Laboratory data

As measured, Nb3Al (annealed at 700 C) is found to have a Sommerfeld coefficient of 30.128 mJ/(mol K²).

YFe4P12 (Im-3, filled skutterudite) was studied experimentally, and its Sommerfeld coefficient equals 27 mJ/(mol K²).

Al (Fm-3m, α, A1) was studied experimentally, and its Sommerfeld coefficient equals 1.35 mJ/(mol K²).

NdOs4Sb12 (filled skutterudite, approximate, from paramagnetic state above Curie temperature) was studied experimentally, and its Sommerfeld coefficient equals 500 mJ/(mol K²).

Mg was studied experimentally, and its Sommerfeld coefficient equals 1.32 mJ/(mol K²).

Sr(Cu0.98Zn0.02)2O3 (T-linear term from spin excitations, not conduction electrons) was studied experimentally, and its Sommerfeld coefficient equals 7.02 mJ/(mol K²).

As measured, UCu3.1Ga1.9 (P6/mmm, CaCu5 type, low-temperature C/T, below 2 K or extrapolated to 0 K) is found to have a Sommerfeld coefficient of 370.2 mJ/(mol K²).

As measured, CeIrSi3 is found to have a Sommerfeld coefficient of 105 mJ/(mol K²).